Measured properties

CeCu4Al (C/T below 1 K) was studied experimentally, and its Sommerfeld coefficient equals 1999.8 mJ/(mol K²).
As measured, Sn (tetragonal) is found to have a Sommerfeld coefficient of 1.77 mJ/(mol K²).
V2GeC (MAX phase) was studied experimentally, and its Sommerfeld coefficient equals 19 mJ/(mol K²).
CePt2Sn2 (above the Neel temperature) was studied experimentally, and its Sommerfeld coefficient equals 3500 mJ/(mol K²).
Ca was studied experimentally, and its Sommerfeld coefficient equals 2.9 mJ/(mol K²).
LiV2O4 (Fd-3m, normal spinel, heavy-fermion value at 1 K, 1 K) was studied experimentally, and its Sommerfeld coefficient equals 420 mJ/(mol K²).
As measured, Au (Fm-3m, fcc) is found to have a Sommerfeld coefficient of 0.699 mJ/(mol K²).
LuAl2 was studied experimentally, and its Sommerfeld coefficient equals 5.61 mJ/(mol K²).
As measured, CaRu0.6Mn0.4O3 (fit between 3 and 10 K) is found to have a Sommerfeld coefficient of 38 mJ/(mol K²).
YBa2Cu3O7 (nominal O7-δ) was studied experimentally, and its Sommerfeld coefficient equals 16.2 mJ/(mol K²).
Pt (Fm-3m, fcc) was studied experimentally, and its Sommerfeld coefficient equals 6.49 mJ/(mol K²).
Ti0.95Mo0.05 (as-quenched) was studied experimentally, and its Sommerfeld coefficient equals 4.38 mJ/(mol K²).